NaB4CN3 (space group Cmcm, orthorhombic); r2SCAN; bulk modulus 101 GPa
Zr3Ni2PtGa3 (space group P-62m); r2SCAN; bulk modulus 158 GPa
VZn3 (space group Pm-3m, cubic), external pressure of 8 GPa; PET-OMAD-S (machine-learned potential); bulk modulus 170 GPa
rock-salt LaSb (space group Fm-3m); PBEsol; bulk modulus 57 GPa; vs expt.: bulk modulus = 71.5 GPa
Cd4Hg4TeS3Se4 (space group R3m); PET-OMAD-S (machine-learned potential); bulk modulus 51 GPa
CsCl-type LaZn (space group Pm-3m, cubic); PBE; bulk modulus 47 GPa
VCo (space group Pm-3m, cubic); r2SCAN; bulk modulus 211 GPa
rhombohedral Al4C3 (space group R-3m), at 5 GPa; PET-OMAD-S (machine-learned potential); bulk modulus 179 GPa; vs expt.: Al4C3 (R-3m) at ambient pressure: bulk modulus = 233 GPa